monoclinic GaAl₂N₃ (Cc) by r2SCAN → Ga root mean square displacement (1D RMSD) at 0 K 0.035 Å, Al root mean square displacement (1D RMSD) at 0 K 0.041 Å, N root mean square displacement (1D RMSD) at 0 K 0.048 Å
monoclinic AlMoO₃ (P2₁/m) by r²SCAN+U → percent change in lattice parameter a per 1% change in volume 0.35, percentage b-axis strain at 1% volumetric strain 0.14, per cent change in c-axis length for a unit-cell volume change of 1 per cent 0.61